First-principles data

Q: What does r2SCAN give for the Ti-Cu compound Ti2Cu3 (P4/nmm)?
A: The largest spin magnetic moment in an atom-centered sphere is 0.41 μB.

Q: What does r2SCAN+rVV10 give for FrGdSe4 (P4/nbm)?
A: The largest spin magnetic moment in an atom-centered sphere is 7.02 μB.

Q: What does r2SCAN+U give for double perovskite lead manganese tungstate (Pnma)?
A: The largest spin magnetic moment in an atom-centered sphere is 4.19 μB and the ΔE (lowest non-altermagnetic order minus lowest altermagnetic order) is -1.2 meV per magnetic atom.

Q: What does r2SCAN give for CeEuCoH6 (F-43m)?
A: The largest spin magnetic moment in an atom-centered sphere is 6.68 μB.

Task: estimate the r2SCAN+U result for aluminum chromium oxide (AlCrO3) (R-3).
Answer: largest spin magnetic moment in an atom-centered sphere 2.41 μB

Task: estimate the r2SCAN+U result for Ba7Ca2Mn3V2O20 (R-3m).
Answer: largest spin magnetic moment in an atom-centered sphere 2.56 μB

Q: What does r2SCAN+rVV10 give for cesium lithium uranium telluride (Cs2Li2UTe4) (C2/m)?
A: The largest spin magnetic moment in an atom-centered sphere is 2.23 μB.

Task: estimate the r2SCAN result for chromium phosphide (Cr3P) (Pm-3n).
Answer: largest spin magnetic moment in an atom-centered sphere 0.29 μB

Task: estimate the r2SCAN result for the Sc-Co-Au compound Sc3CoAu (Fmmm).
Answer: largest spin magnetic moment in an atom-centered sphere 0.57 μB

Task: estimate the r2SCAN result for CsVP2S7 (C2).
Answer: largest spin magnetic moment in an atom-centered sphere 1.70 μB

Q: What does r2SCAN give for GdAg2Si2 (I4/mmm)?
A: The largest spin magnetic moment in an atom-centered sphere is 7.10 μB.

Task: estimate the r2SCAN+rVV10 result for NaTlTcBr6 (P-31c).
Answer: largest spin magnetic moment in an atom-centered sphere 2.19 μB

Task: estimate the r2SCAN result for MgCo6As3P (P-6m2).
Answer: largest spin magnetic moment in an atom-centered sphere 0.91 μB

Q: What does r2SCAN give for Ba2Ni2US5 (C2/m)?
A: The largest spin magnetic moment in an atom-centered sphere is 1.82 μB.

Q: What does r2SCAN+U give for beta-copper(II) pyroarsenate?
A: The largest spin magnetic moment in an atom-centered sphere is 0.74 μB.

Task: estimate the r2SCAN+U result for CoTiF6 (R-3).
Answer: largest spin magnetic moment in an atom-centered sphere 2.66 μB